Computed values

Mg3HgSe2Te2 (space group Amm2); r2SCAN meta-GGA; ΔH<sub>f</sub>: -0.98 eV/atom
SrHfTeO<sub>6</sub> (space group No. 163); HSE06 hybrid DFT; theoretical minimum direct energy gap: 4.98 eV; theoretical E<sub>g</sub> (with SOC): 4.84 eV; theoretical lowest direct bandgap including spin-orbit interaction: 4.95 eV
Fe<sub>2</sub>NiAl<sub>3</sub> (space group No. 123), on the lattice of Fe2IrAl3; PBEsol+DMFT; largest paramagnetic-state d-shell local moment at long times: 0.629 Bohr magnetons; max. instantaneous d moment: 1.764 Bohr magnetons; mass enhancement factor: 1.716
CaAu<sub>3</sub>Ga<sub>3</sub> (space group No. 11); r2SCAN meta-GGA; reflectivity at 450 nm: 62 %; reflectivity at 550 nm: 68 %; reflectivity at 633 nm: 73 %; reflectivity at 650 nm: 73 %
Be<sub>2</sub>SnGeP<sub>4</sub> (space group No. 82), Sm substitutional on Sn; r2SCAN with HSE06 band edges; number of unpaired electrons outside 4f shells in charge state +1: 0.00; number of unpaired electrons outside 4f shells in charge state 0: 1; number of unpaired electrons outside 4f shells in charge state -1: 0.00
perovskite LaRhO<sub>3</sub>, missing O atom, site 8d at 0.2 0.55 0.7; DD-RSH-CAM; donor level (0/+1) above E<sub>v</sub>: 0.47 eV; donor level (0/+1) below E<sub>c</sub>: 2.13 eV; acceptor level (-1/0) above E<sub>v</sub>: 1.42 eV; acceptor level (-1/0) below E<sub>c</sub>: 1.18 eV
La2MgNi2 (space group P4/mbm); r2SCAN meta-GGA; unscreened plasma energy ħω_pl: 3.3 eV; root-mean-square Fermi velocity: 0.37 ×10⁶ m/s; density of states at the Fermi level for both spins: 0.69 per eV per atom; electron–phonon mass-enhancement parameter λ: 0.64; λ<sub>tr</sub>: 0.63; energy below which phonons contribute 50% of the transport coupling constant λ<sub>tr</sub>: 9.5 meV
K<sub>2</sub>Na<sub>2</sub>SiCN<sub>4</sub> (space group No. 8); DFT-LDA (remark: doubtful: it includes the strain energy of another functional's geometry); ΔH<sub>f</sub>: -0.42 eV/atom